At the PBE+D3(BJ) level, SbNbN$_{2}$Cl$_{2}$ (space group R3m) shows a unit-cell volume (hexagonal axes) of 312.1 Å³, a number of atoms in the cell of 18 and a volume per atom of 17.34 Å³.

According to DFT-r2SCAN, Sr$_{2}$PtCd$_{3}$Al$_{4}$ (space group P-4m2) has a unit cell volume of 229.0 Å³ and a number of atoms in the cell of 10.

At the PET-OMat-S (machine-learned potential) level, NiAg$_{5}$ (space group Cmmm) shows a unit-cell volume (12 atoms) of 199.0 Å³.

According to DFT-r2SCAN, ZnTiN2 (space group Pna21) has a conventional cell volume (Z = 4) of 191.4 Å³ and a volume per atom of 11.96 Å³.

According to DFT-HSE06, orthopyroxene manganese metagermanate has a conventional cell volume (80 atoms) of 989.6 Å³.

At the AM05 level, Sc2CH2 (space group P-3m1) shows a unit cell volume (Z = 1) of 52.73 Å³ and a volume per atom of 10.55 Å³.

At the optB88-vdW level, Na$_{2}$Ga$_{2}$GeS$_{6}$ (space group Fdd2) shows a unit cell volume of 2086 Å³ and a number of formula units Z of 8.

According to MACE-MPA-0 (machine-learned potential), PbSi$_{11}$ (space group P3m1) has a unit cell volume (Z = 1) of 262.6 Å³ and a volume per atom of 21.89 Å³.

According to DFT-HSE06, HfTe (space group I41md) has a unit cell volume of 186.1 Å³, a number of atoms in the cell of 8 and a volume per atom of 23.26 Å³.

At the SevenNet-l3i5 (machine-learned potential) level, SRO (space group Imma) shows a unit-cell volume of 251.9 Å³, a number of formula units Z of 4 and a volume per atom of 12.59 Å³.

According to PBE+U, Cu$_{2}$CrF$_{6}$ (space group P4$_{2}$/mnm) has a conventional cell volume of 221.2 Å³ and a number of formula units Z of 2.

According to DFT-PBE, CsKSrSn$_{4}$ (space group R3m) has a unit cell volume (hexagonal axes) of 816.7 Å³ and a number of formula units Z of 3.

At the DFT-r2SCAN level, HfZn (space group P4/mmm) shows a unit cell volume of 35.25 Å³, a number of atoms in the cell of 2 and a volume per atom of 17.62 Å³.

According to DFT-r2SCAN, ScCu$_{4}$Au (space group F-43m) has a volume of the unit cell (Z = 4) of 329.6 Å³.

At the MACE-MPA-0 (machine-learned potential) level, HfCuGa (space group P-62m) shows a cell volume V of 145.1 Å³ and a number of formula units Z of 3.

According to SOGGA, MgCd2CuO4 (space group Cmmm) has a volume of the conventional unit cell (Z = 2) of 187.5 Å³.

According to DFT (LDA), L12 TiPt$_{3}$ has a volume of the unit cell of 57.96 Å³, a number of atoms in the cell of 4 and a volume per atom of 14.49 Å³.

According to DFT-PBEsol, CaInF$_{6}$ (space group Fm-3m) has a cell volume V (32 atoms) of 639.5 Å³ and a volume per atom of 19.99 Å³.

At the optB88-vdW level, TiSi3O8 (space group P2/m) shows a volume of the conventional unit cell of 104.3 Å³, a number of atoms in the cell of 12 and a volume per atom of 8.695 Å³.

According to r²SCAN+rVV10, HfTa$_{2}$O$_{7}$ (space group P2$_{1}$/c) has a conventional cell volume of 468.8 Å³ and a number of formula units Z of 4.

According to MACE-MPA-0 (machine-learned potential), LaCeIr2Ga6 (space group Amm2) has a volume of the unit cell of 397.6 Å³ and a number of atoms in the cell of 20.

According to EAM (force field), TiTaAl$_{2}$ (space group P3m1) (remark: doubtful: it relaxed to a cell whose proportions differ from the given one's by over 8%) has a unit cell volume of 210.5 Å³ and a number of atoms in the cell of 12.

At the DFT-r2SCAN level, IrRhCuSi (space group F-43m) shows a cell volume (16 atoms) of 201.2 Å³ and a volume per atom of 12.57 Å³.

At the DFT-r2SCAN level, Y$_{2}$ScAlN$_{4}$ (space group Cm) shows a cell volume of 200.8 Å³ and a number of formula units Z of 2.